First-principles data

* mercury pyroantimonate (Hg2Sb2O7) (space group Fd-3m): DFT-r2SCAN max. phonon frequency 828 cm⁻¹, DOS-weighted average phonon frequency ωav 337 cm⁻¹, θD (from mean phonon frequency) 646 K, width of the widest forbidden frequency range between phonon bands 87 cm⁻¹, zero-point energy 62.6 meV per atom, specific heat at constant volume at 298 K 0.283 kJ/(kg K)
* BaIn2 (space group Imma): DFT-r2SCAN max. phonon frequency 137 cm⁻¹, DOS-weighted average phonon frequency ωav 88 cm⁻¹, θD (from mean phonon frequency) 169 K, width of the widest forbidden frequency range between phonon bands 0 cm⁻¹, zero-point energy 16.4 meV per atom, specific heat at constant volume at 298 K 0.201 kJ/(kg K)
* silver aluminum selenide (AgAlSe2) (space group P-4m2): r²SCAN+rVV10 max. phonon frequency 421 cm⁻¹, highest longitudinal-optic mode frequency at the Brillouin zone centre 421 cm⁻¹, DOS-weighted average phonon frequency ωav 170 cm⁻¹, θD (from mean phonon frequency) 327 K, width of the widest forbidden frequency range between phonon bands 111 cm⁻¹, zero-point energy 31.7 meV per atom
* Sr4SbNTe (space group Cmcm): r²SCAN+rVV10 max. phonon frequency 449 cm⁻¹, DOS-weighted average phonon frequency ωav 137 cm⁻¹, θD (from mean phonon frequency) 262 K, width of the widest forbidden frequency range between phonon bands 18 cm⁻¹, zero-point energy 25.4 meV per atom, specific heat at constant volume at 298 K 0.271 kJ/(kg K)
* YCo(CN)6 (space group P63/mmc): DFT-r2SCAN max. phonon frequency 2265 cm⁻¹, DOS-weighted average phonon frequency ωav 592 cm⁻¹, θD (from mean phonon frequency) 1136 K, width of the widest forbidden frequency range between phonon bands 1603 cm⁻¹, zero-point energy 110.1 meV per atom, specific heat at constant volume at 298 K 0.784 kJ/(kg K)
* BaAsF5 (space group Pbcm): DFT-r2SCAN max. phonon frequency 597 cm⁻¹, highest longitudinal-optic mode frequency at the Brillouin zone centre 597 cm⁻¹, DOS-weighted average phonon frequency ωav 228 cm⁻¹, θD (from mean phonon frequency) 437 K, width of the widest forbidden frequency range between phonon bands 86 cm⁻¹, zero-point energy 42.3 meV per atom
* Sr7Sn(BO3)6 (space group R-3): DFT-r2SCAN max. phonon frequency 1375 cm⁻¹, highest longitudinal-optic mode frequency at the Brillouin zone centre 1375 cm⁻¹, DOS-weighted average phonon frequency ωav 466 cm⁻¹, θD (from mean phonon frequency) 893 K, width of the widest forbidden frequency range between phonon bands 216 cm⁻¹, zero-point energy 86.6 meV per atom
* TlSb3F18 (space group P-3): r²SCAN+rVV10 max. phonon frequency 720 cm⁻¹, highest longitudinal-optic mode frequency at the Brillouin zone centre 720 cm⁻¹, DOS-weighted average phonon frequency ωav 301 cm⁻¹, θD (from mean phonon frequency) 578 K, width of the widest forbidden frequency range between phonon bands 64 cm⁻¹, zero-point energy 56.0 meV per atom
* lanthanum oxyselenide (La2O2Se) (space group P63/mmc): DFT-r2SCAN max. phonon frequency 519 cm⁻¹, DOS-weighted average phonon frequency ωav 215 cm⁻¹, θD (from mean phonon frequency) 412 K, width of the widest forbidden frequency range between phonon bands 0 cm⁻¹, zero-point energy 40.0 meV per atom, specific heat at constant volume at 298 K 0.288 kJ/(kg K)
* EuBi2O4Cl (space group P4/mmm): DFT-r2SCAN max. phonon frequency 575 cm⁻¹, DOS-weighted average phonon frequency ωav 253 cm⁻¹, θD (from mean phonon frequency) 484 K, width of the widest forbidden frequency range between phonon bands 33 cm⁻¹, zero-point energy 47.0 meV per atom, specific heat at constant volume at 298 K 0.256 kJ/(kg K)
* Cu2(AsO4)Cl (space group P21/m): DFT-r2SCAN max. phonon frequency 970 cm⁻¹, highest longitudinal-optic mode frequency at the Brillouin zone centre 970 cm⁻¹, DOS-weighted average phonon frequency ωav 337 cm⁻¹, θD (from mean phonon frequency) 647 K, width of the widest forbidden frequency range between phonon bands 207 cm⁻¹, zero-point energy 62.7 meV per atom
* Rb3GaO3 (space group C2/m): DFT-r2SCAN max. phonon frequency 644 cm⁻¹, highest longitudinal-optic mode frequency at the Brillouin zone centre 644 cm⁻¹, DOS-weighted average phonon frequency ωav 221 cm⁻¹, θD (from mean phonon frequency) 424 K, width of the widest forbidden frequency range between phonon bands 74 cm⁻¹, zero-point energy 41.1 meV per atom
* LuCrO3 (space group Pnma): r²SCAN+U max. phonon frequency 704 cm⁻¹, DOS-weighted average phonon frequency ωav 367 cm⁻¹, θD (from mean phonon frequency) 704 K, width of the widest forbidden frequency range between phonon bands 66 cm⁻¹, zero-point energy 68.2 meV per atom, specific heat at constant volume at 298 K 0.343 kJ/(kg K)
* SrBiO2(NO3) (space group Cm): DFT-r2SCAN max. phonon frequency 1490 cm⁻¹, highest longitudinal-optic mode frequency at the Brillouin zone centre 1490 cm⁻¹, DOS-weighted average phonon frequency ωav 417 cm⁻¹, θD (from mean phonon frequency) 799 K, width of the widest forbidden frequency range between phonon bands 265 cm⁻¹, zero-point energy 77.5 meV per atom
* Ca2LuNbO6 (space group P21/c): DFT-r2SCAN max. phonon frequency 777 cm⁻¹, DOS-weighted average phonon frequency ωav 322 cm⁻¹, θD (from mean phonon frequency) 618 K, width of the widest forbidden frequency range between phonon bands 124 cm⁻¹, zero-point energy 59.9 meV per atom, specific heat at constant volume at 298 K 0.450 kJ/(kg K)
* beta-iron monoboride (space group Pnma): DFT-r2SCAN max. phonon frequency 820 cm⁻¹, DOS-weighted average phonon frequency ωav 415 cm⁻¹, θD (from mean phonon frequency) 796 K, width of the widest forbidden frequency range between phonon bands 115 cm⁻¹, zero-point energy 77.1 meV per atom, specific heat at constant volume at 298 K 0.534 kJ/(kg K)
* AgRuO3 (space group R-3c): DFT-r2SCAN max. phonon frequency 631 cm⁻¹
* SrZr(BO3)2 (space group R-3): DFT-r2SCAN max. phonon frequency 1395 cm⁻¹, highest longitudinal-optic mode frequency at the Brillouin zone centre 1395 cm⁻¹, DOS-weighted average phonon frequency ωav 504 cm⁻¹, θD (from mean phonon frequency) 967 K, width of the widest forbidden frequency range between phonon bands 228 cm⁻¹, zero-point energy 93.8 meV per atom
* barium hexaselenohypodiphosphate (Ba2P2Se6) (space group P21/c): r²SCAN+rVV10 max. phonon frequency 482 cm⁻¹, DOS-weighted average phonon frequency ωav 172 cm⁻¹, θD (from mean phonon frequency) 329 K, width of the widest forbidden frequency range between phonon bands 147 cm⁻¹, zero-point energy 31.9 meV per atom, specific heat at constant volume at 298 K 0.283 kJ/(kg K)
* CsFeF3 (space group C2/c): r²SCAN+U max. phonon frequency 473 cm⁻¹, DOS-weighted average phonon frequency ωav 200 cm⁻¹, θD (from mean phonon frequency) 384 K, width of the widest forbidden frequency range between phonon bands 0 cm⁻¹, zero-point energy 37.2 meV per atom, specific heat at constant volume at 298 K 0.462 kJ/(kg K)
* AgHg2GaS4 (space group I-42m): DFT-r2SCAN max. phonon frequency 350 cm⁻¹, highest longitudinal-optic mode frequency at the Brillouin zone centre 347 cm⁻¹, DOS-weighted average phonon frequency ωav 169 cm⁻¹, θD (from mean phonon frequency) 323 K, width of the widest forbidden frequency range between phonon bands 53 cm⁻¹, zero-point energy 31.3 meV per atom
* MnInCr2O6 (space group P1): r²SCAN+U max. phonon frequency 687 cm⁻¹, highest longitudinal-optic mode frequency at the Brillouin zone centre 685 cm⁻¹, DOS-weighted average phonon frequency ωav 382 cm⁻¹, θD (from mean phonon frequency) 732 K, width of the widest forbidden frequency range between phonon bands 12 cm⁻¹, zero-point energy 71.0 meV per atom
* Sr4GaTaO8 (space group Cmmm): DFT-r2SCAN max. phonon frequency 852 cm⁻¹, DOS-weighted average phonon frequency ωav 293 cm⁻¹, θD (from mean phonon frequency) 562 K, width of the widest forbidden frequency range between phonon bands 38 cm⁻¹, zero-point energy 54.5 meV per atom, specific heat at constant volume at 298 K 0.395 kJ/(kg K)
* Cs2O2 (space group Immm): r²SCAN+rVV10 max. phonon frequency 828 cm⁻¹, DOS-weighted average phonon frequency ωav 190 cm⁻¹, θD (from mean phonon frequency) 364 K, width of the widest forbidden frequency range between phonon bands 537 cm⁻¹, zero-point energy 35.3 meV per atom, specific heat at constant volume at 298 K 0.302 kJ/(kg K)